According to PET-OMat-S (machine-learned potential), monoclinic Ga4InPN3Sb [Cm, monoclinic] has a cell volume of 340.1 Å³ and a number of atoms in the cell of 20. At the BLYP level, zinc-blende BSb shows a cell volume (Z = 4) of 153.5 Å³. At the DFT-HSE06 level, hexagonal MnCsBr3 [P63/mmc, hexagonal] (remark: not the ground state) shows a cell volume (Z = 2) of 346.2 Å³. According to DFT-r2SCAN, ThMgSbN [R-3m] has a cell volume (hexagonal axes) of 551.8 Å³ and a number of formula units Z of 6. At the MACE-MPA-0 (machine-learned potential) level, rhombohedral Al5In2P4As3 [R3m, rhombohedral] shows a cell volume (hexagonal axes) of 977.0 Å³ and a number of atoms in the cell of 42. At the DFT-r2SCAN level, monoclinic V2CrNa3Se6 [C2/m, monoclinic] shows a cell volume of 501.4 Å³, a number of formula units Z of 2 and a volume per atom of 20.89 Å³. At the vdW-DF3-opt2 level, SnCs2I6 double perovskite shows a cell volume of 1543 Å³, a number of atoms in the cell of 36 and a volume per atom of 42.86 Å³. At the PET-OMat-S (machine-learned potential) level, orthorhombic RuCoHfSi2 [Cmme, orthorhombic] shows a cell volume (20 atoms) of 290.0 Å³ and a volume per atom of 14.50 Å³. At the DFT-HSE06 level, orthorhombic CdK2SiTe4 [Fmm2, orthorhombic] shows a cell volume of 3244 Å³ and a number of formula units Z of 12. According to r2SCAN+rVV10, CsRbBa3RhTa3O13 [Cmcm] has a cell volume of 1282 Å³ and a number of atoms in the cell of 88. At the DFT-PBEsol level, monoclinic HfZrO4 [P2/c, monoclinic] shows a cell volume of 168.7 Å³ and a number of formula units Z of 2. According to DFT-r2SCAN, tetragonal TaZnNO2 [I4/mcm, tetragonal] has a cell volume (Z = 4) of 228.4 Å³. According to DFT-PBE, Al2SeS [Pmn21] has a cell volume of 204.1 Å³ and a number of formula units Z of 2. According to DFT-r2SCAN, β-Zn2P2O7 [C2/m, monoclinic] has a cell volume (22 atoms) of 236.2 Å³. At the r2SCAN+rVV10 level, monoclinic Y4BCl5 [C2/m, monoclinic] shows a cell volume (20 atoms) of 481.6 Å³. According to DFT-r2SCAN, Cu3SnS4 [I-42m] has a cell volume (Z = 2) of 307.0 Å³. At the PET-MAD-S 1.6 (machine-learned potential) level, Zr2AgZn [Pmm2] shows a cell volume (Z = 1) of 77.45 Å³. At the PW91 level, B3 AlSb shows a cell volume of 240.2 Å³, a number of atoms in the cell of 8 and a volume per atom of 30.02 Å³. According to r2SCAN+rVV10, monoclinic HfAc2Rb2Se6 [C2/m, monoclinic] has a cell volume (Z = 2) of 778.4 Å³ and a volume per atom of 35.38 Å³. At the r2SCAN+rVV10 level, rhombohedral Y2LiRbS4 [R-3m, rhombohedral] shows a cell volume (hexagonal axes) of 563.3 Å³ and a number of formula units Z of 3. According to PET-OMat-S (machine-learned potential), orthorhombic CuIrMn2 [Pmmm, orthorhombic] has a cell volume of 51.37 Å³, a number of formula units Z of 1 and a volume per atom of 12.84 Å³. According to MACE-MPA-0 (machine-learned potential), trigonal Zn2CdMgO4 [P3m1, trigonal] has a cell volume of 214.1 Å³ and a number of formula units Z of 2. At the DFT-PBEsol level, tetragonal In2GaAs2Sb [I-4m2, tetragonal] shows a cell volume of 339.7 Å³, a number of atoms in the cell of 12 and a volume per atom of 28.30 Å³. At the DFT-r2SCAN level, tetragonal SnGa8K3 [I-4m2, tetragonal] shows a cell volume (Z = 2) of 610.1 Å³ and a volume per atom of 25.42 Å³.